First-principles data

- K2RuI6 [Fm-3m]: PBEsol unit-cell volume 1307 Å³, number of formula units Z 4, volume per atom 36.30 Å³
- orthorhombic AlIn3F6 [Fmmm, No. 69]: r²SCAN conventional cell volume 682.8 Å³, number of formula units Z 4, volume per atom 17.07 Å³
- willemite-II silicon nitride: r²SCAN volume of the unit cell 267.4 Å³, number of atoms in the cell 28
- alpha-tin: PBE unit-cell volume (8 atoms) 292.2 Å³, volume per atom 36.52 Å³
- Sc2YN3 [P-3m1]: PW91 volume of the conventional unit cell (6 atoms) 75.47 Å³
- trigonal GaYI [P-3m1, No. 164]: rev-vdW-DF2 unit cell volume 170.8 Å³, number of formula units Z 2, volume per atom 28.47 Å³
- monoclinic PtZr2Sb4 [P2_1/m, No. 11]: r2SCAN+rVV10 cell volume (14 atoms) 320.0 Å³
- trigonal Al3NiSc2 [P-3m1, No. 164]: PET-OMat-S (machine-learned potential) unit-cell volume 100.7 Å³, number of atoms in the cell 6
- monoclinic Ni4GeSi3 [Pm, No. 6]: MACE-MPA-0 (machine-learned potential) cell volume 99.75 Å³, number of atoms in the cell 8, volume per atom 12.47 Å³
- cubic Ru2TaPt [Fm-3m, No. 225]: PBE unit-cell volume (16 atoms) 246.8 Å³
- trigonal InCuRbF6 [P-31c, No. 163]: r²SCAN unit cell volume (18 atoms) 315.9 Å³, volume per atom 17.55 Å³
- orthorhombic Zn4CdO5 [Cmc2_1, No. 36]: r²SCAN unit cell volume 502.4 Å³, number of atoms in the cell 40